{"compound": "InAs (110) with a WN overlayer", "method": "r2SCAN with HSE06 band edges", "remark": "this method failed its lab check", "electron barrier [eV]": -0.62, "hole barrier [eV]": 0.87}
{"compound": "ZrB12 on 6H-SiC(000-1)", "method": "r2SCAN with HSE06 band edges", "remark": "this method failed its lab check", "electron barrier [eV]": 1.48, "hole barrier [eV]": 1.43}
{"compound": "Pt(111) on Zr-ended SrZrO3(101) (orthorhombic perovskite structure)", "method": "r2SCAN+rVV10 with HSE06 band edges", "electron barrier [eV]": 2.82}
{"compound": "PtTe₂ (0001) [P3̄m1]/SrAs (101̄0) [P6̄2m] contact", "method": "r2SCAN+rVV10 with HSE06 band edges", "remark": "this method failed a lab check: a barrier's change between two metals on one substrate", "electron barrier [eV]": 0.0723, "hole barrier [eV]": 0.499}
{"compound": "Si (001) with an Er₃Si₅ overlayer, with Au segregation", "method": "r2SCAN with HSE06 band edges", "remark": "this method failed its lab check; 4f levels left out", "electron barrier [eV]": 0.17, "hole barrier [eV]": 0.95}
{"compound": "diamond (110) with a Ni₂Si overlayer", "method": "r2SCAN with HSE06 band edges", "remark": "this method failed its lab check", "electron barrier [eV]": 4.33, "hole barrier [eV]": 0.97}
{"compound": "ZnO (0001) with a NbH₂ overlayer", "method": "r2SCAN with HSE06 band edges", "remark": "this method failed its lab check", "electron barrier [eV]": -0.51, "hole barrier [eV]": 3.01}
{"compound": "HfB₂ (112̄0) [P6/mmm]/SiO₂ (110) [I4̄2d] contact", "method": "r2SCAN+rVV10 with HSE06 band edges", "remark": "this method failed a lab check: a barrier's change between two metals on one substrate", "electron barrier [eV]": 3.04, "hole barrier [eV]": 4.79}
{"compound": "Ir on GaAs(110)", "lab value": "Ir on GaAs: Schottky barrier for electrons = 0.9 eV (film, 1e+16 carriers per cm³, MOCVD-grown GaAs, metal deposited in UHV, I-V)", "method": "r2SCAN with HSE06 band edges", "remark": "this method failed a lab check: a barrier's change between two contacts on one III–V crystal; this method failed a lab check: a barrier's change between two nitrides or other such compounds on Si or Ge", "electron barrier [eV]": 0.472, "hole barrier [eV]": 0.754}
{"compound": "YGa₂ (0001) [P6/mmm]/AlN (0001)A [P6₃mc] contact, lattice match 3", "method": "r2SCAN+rVV10 with HSE06 band edges", "remark": "this method failed a lab check: a barrier's change between two metals on one substrate", "electron barrier [eV]": 2.50, "hole barrier [eV]": 3.14}
{"compound": "ZrSi₂ (010) [Cmcm]/NaNO₃ (101̄4) [R3̄c] contact", "method": "r2SCAN+rVV10 with HSE06 band edges", "remark": "this method failed a lab check: a barrier's change between two metals on one substrate", "electron barrier [eV]": 0.67, "hole barrier [eV]": 4.46}
{"compound": "N-terminated diamond (111) with a Pb overlayer", "method": "r2SCAN with HSE06 band edges", "remark": "this method failed its lab check", "electron barrier [eV]": 0.62, "hole barrier [eV]": 4.68}
{"compound": "Hf₃Si₂ (111) [P4/mbm]/RbTbS₂ (101̄1) [R3̄m] contact", "method": "r2SCAN+rVV10 with HSE06 band edges", "remark": "this method failed a lab check: a barrier's change between two metals on one substrate; 4f levels left out", "electron barrier [eV]": 0.22, "hole barrier [eV]": 2.90}
{"compound": "P21/m HfTe3(001) on I4/m Ga2Te5(121)", "method": "r2SCAN+rVV10 with HSE06 band edges", "remark": "this method failed a lab check: a barrier's change between two metals on one substrate", "electron barrier [eV]": 0.93, "hole barrier [eV]": 0.57}
{"compound": "Cu₃Au (111)/ZrO₂ (001) (tetragonal zirconia structure)", "method": "r2SCAN+rVV10 with HSE06 band edges", "electron barrier [eV]": 1.29}
{"compound": "1L SnSe/TiC (100)", "method": "r2SCAN+rVV10 with HSE06 band edges", "remark": "this method failed a lab check: a barrier's change between two contacts, against spectra", "electron barrier [eV]": 0.909, "hole barrier [eV]": 0.637}
{"compound": "LaIr2 on 4H-SiC(0001)", "method": "r2SCAN with HSE06 band edges", "remark": "this method failed its lab check", "electron barrier [eV]": 1.71, "hole barrier [eV]": 1.43}
{"compound": "In (001) [I4/mmm]/HfO₂ (111̄) [P2₁/c] contact", "method": "r2SCAN+rVV10 with HSE06 band edges", "remark": "this method failed a lab check: a barrier's change between two metals on one substrate", "electron barrier [eV]": 1.82, "hole barrier [eV]": 3.84}
{"compound": "1L ZrSe₂/NiAl (110)", "method": "r2SCAN+rVV10 with HSE06 band edges", "remark": "this method failed a lab check: a barrier's change between two contacts, against spectra", "electron barrier [eV]": 0.267, "hole barrier [eV]": 0.776}
{"compound": "CdTe (110) with a TaSi₂ overlayer", "method": "r2SCAN with HSE06 band edges", "remark": "this method failed a lab check: a barrier's change between two contacts on one III–V crystal; this method failed a lab check: a barrier's change between two nitrides or other such compounds on Si or Ge", "electron barrier [eV]": 0.140, "hole barrier [eV]": 1.10}
{"compound": "Si (111) with an ErSb overlayer", "method": "r2SCAN with HSE06 band edges", "remark": "this method failed its lab check; 4f levels left out", "electron barrier [eV]": 0.64, "hole barrier [eV]": 0.48}